Simulation summary

| crystal | symmetry | theory | result |
|---|---|---|---|
| SrWO4 | R-3m | DFT-PBEsol | unit cell volume (hexagonal axes, 18 atoms) 215.4 Å³ |
| intermetallic PtNi₂ | C2/m, no. 12 | MACE-MPA-0 (machine-learned potential) | unit-cell volume (Z = 4) 152.5 Å³ |
| Zn₂As₂O₇ | C2/c, no. 15 | DFT-r2SCAN | unit-cell volume (44 atoms) 543.8 Å³; volume per atom 12.36 Å³ |
| C4H18Cl6Hg3N2O2S2 | P-1 | r2SCAN+rVV10 | volume of the unit cell (37 atoms) 459.9 Å³; volume per atom 12.43 Å³ |